Computed values

PBEsol+SOC predicts that MnPd2Ag (P4/mmm, No. 123) (at 16 GPa) has a magnetic moment of 1.1 μB/atom.
r2SCAN gives Ca7La2Y2O9 (I4/mmm) a magnetic moment of 0.1 μB/atom.
r²SCAN+U predicts that Ba3Fe2O8 (C2/m, No. 12) has a magnetic moment of 0.0 μB/atom.
r2SCAN predicts that CrFe3Te4 (P-43m, No. 215) has a magnetic moment of 1.5 μB/atom.
r2SCAN predicts that Ni2Pt (Cmcm) has a magnetic moment of 0.7 μB/atom.
r2SCAN predicts that Cu2TiVMo2O12 (P1, No. 1) has a magnetic moment of 0.1 μB/atom.
PBEsol predicts that Ti2Cu3 (Cmcm, No. 63) (+4.5% shear strain between [001] and [100]) has a magnetic moment of 0.2 μB/atom.
r2SCAN gives Sc7BCl12 (R3, No. 146) a magnetic moment of 0.0 μB/atom.
r2SCAN gives V3MoMn4 (Pmmm) a magnetic moment of 0.2 μB/atom.
r2SCAN predicts that Ni12RhGe3 (P4/mmm, No. 123) has a magnetic moment of 0.3 μB/atom.
HISS predicts that NpO2F2 (R-3m) has a magnetic moment of 0.2 μB/atom.
r²SCANh predicts that Ga16Ge8SeS7 (I-4, No. 82) has a magnetic moment of 0.0 μB/atom.
r²SCAN+rVV10 gives In2Te2S (Imm2, No. 44) a magnetic moment of 0.0 μB/atom.
r2SCAN predicts that VNi3Rh (Cm, No. 8) has a magnetic moment of 0.3 μB/atom.
PBEsol gives TaNb2Ga (P4_2/mmc, No. 131) a magnetic moment of 0.0 μB/atom.
r2SCAN gives CeReIn5 (P4/mmm, No. 123) a magnetic moment of 0.1 μB/atom.
r2SCAN gives Mg7Ga (P-6m2, No. 187) a magnetic moment of 0.0 μB/atom.
r²SCAN+rVV10 predicts that CsAmCl3 (P4/mbm, No. 127) has a magnetic moment of 1.4 μB/atom.
r²SCAN+rVV10 predicts that CsPd2In9 (P6/mmm, No. 191) has a magnetic moment of 0.0 μB/atom.
r2SCAN gives Fe2RhCu (P4/mmm, No. 123) a magnetic moment of 1.7 μB/atom.
r2SCAN gives Sc4MgCo (F-43m, No. 216) a magnetic moment of 0.2 μB/atom.
r²SCAN+rVV10 gives Ca2CuO2Br2 (I4/mmm, No. 139) a magnetic moment of 0.0 μB/atom.
PBEsol predicts that pyrite-type MnTe2 (Pa-3) (remark: in its own antiferromagnetic order) has a magnetic moment of 0.0 μB/atom.
r2SCAN gives tetragonal Fe2B (I4/mcm, No. 140) a magnetic moment of 1.5 μB/atom. In the lab, Fe2B (I4/mcm) shows a saturation moment per atom of 1.28 μB (Al2Cu type, bulk magnetic measurements).
r2SCAN gives Nb3CrMn8 (Cm, No. 8) a magnetic moment of 0.7 μB/atom.
r2SCAN gives Cu2Zn3(AsO4)4 (P1, No. 1) a magnetic moment of 0.0 μB/atom.
r²SCAN+rVV10 gives Sc4C3 (R-3m) a magnetic moment of 0.0 μB/atom.
r2SCAN gives LaMn2SiN (Cmcm, No. 63) a magnetic moment of 0.0 μB/atom.
r2SCAN predicts that SrFeOSe (Cmc21) has a magnetic moment of 0.0 μB/atom.
PBEsol gives Fe6Si2B (P-62m, No. 189) a magnetic moment of 1.3 μB/atom.
v2-sregTM predicts that PtTiTe3S (P3m1, No. 156) has a magnetic moment of 0.0 μB/atom.
r²SCAN+U predicts that CoMn2O4 (I4_1/amd, No. 141) has a magnetic moment of 0.0 μB/atom. Measurements on CoMn2O4 (spinel) find a saturation moment per atom of 0.014 μB (4 K).